RbZn<sub>4</sub>AsP<sub>2</sub> in P4/mmm, No. 123 by r2SCAN meta-GGA → VB1–VB2 splitting 0.00 eV